Simulation summary

CoNiSn (P63/mmc) by r2SCAN -> unit cell volume 82.50 Å³, number of formula units Z 2
SrBa (Fd-3m, No. 227) by r2SCAN+SOC -> unit cell volume (16 atoms) 960.7 Å³
Co4SrCsO7 (R3, No. 146) by r2SCAN+U -> unit cell volume (hexagonal axes, Z = 3) 574.5 Å³
CdMnS2 (P-4m2, No. 115) by rev-vdW-DF2 (remark: not the ground state) -> unit cell volume (4 atoms) 82.81 Å³, volume per atom 20.70 Å³
Ga4Ba3Ge2 (C2/m, No. 12) by r2SCAN -> unit cell volume 506.0 Å³, number of atoms in the cell 18, volume per atom 28.11 Å³
hcp Pt (P63/mmc) by HSE06 -> unit cell volume (2 atoms) 30.50 Å³
Al2Ga2N3P (Cmm2, No. 35) by Hartree-Fock -> unit cell volume (16 atoms) 209.7 Å³, volume per atom 13.11 Å³
YH3O3 (P63, No. 173) by PBE (remark: doubtful) -> unit cell volume (Z = 2) 124.4 Å³, volume per atom 8.887 Å³
Sc3KSe4 (P63/mmc, No. 194) by r2SCAN+rVV10 -> unit cell volume 364.3 Å³, number of atoms in the cell 16
KPd2Se3 (R-3m) by r2SCAN+rVV10 -> unit cell volume (hexagonal axes, 36 atoms) 886.3 Å³
CdHgMg2Se4 (I-42m, No. 121) by HSE06 -> unit cell volume 443.8 Å³, number of formula units Z 2
SrNaP (P-62m, No. 189) by r2SCAN+rVV10 -> unit cell volume (9 atoms) 225.0 Å³, volume per atom 25.00 Å³
c-BN by PBEsol -> unit cell volume (Z = 4) 46.94 Å³
Zn3IrCa (Pnma, No. 62) by r2SCAN -> unit cell volume (20 atoms) 383.2 Å³
AgCuCdSnTe4 (I-4) by LDA -> unit cell volume (Z = 2) 489.2 Å³
Ag3Au4Pd (I4/mmm, No. 139) by EAM (force field) -> unit cell volume (Z = 2) 264.2 Å³
Bi2O3 (P32) by r2SCAN -> unit cell volume (Z = 3) 310.1 Å³
Ti5ZrN6 (C2/m, No. 12) by PBEsol -> unit cell volume (24 atoms) 234.2 Å³
ZrO2 (C2/m, No. 12) by r2SCAN+D3(BJ)-ATM -> unit cell volume (18 atoms) 266.6 Å³
Na2CoFeF6 (C2/m) by PBE -> unit cell volume (20 atoms) 242.2 Å³, volume per atom 12.11 Å³
ZnAuSCl (Pmc21) by HSEsol -> unit cell volume (Z = 2) 195.6 Å³
Ni2Ge (P-62m, No. 189) by PBEsol -> unit cell volume 103.8 Å³, number of formula units Z 3, volume per atom 11.53 Å³
AgYSrSe3 (P21/m, No. 11) by r2SCAN+rVV10 -> unit cell volume (12 atoms) 311.3 Å³
Al7CoTi4 (Pmmm, No. 47) by EAM (force field) (remark: not the ground state) -> unit cell volume 198.6 Å³, number of atoms in the cell 12, volume per atom 16.55 Å³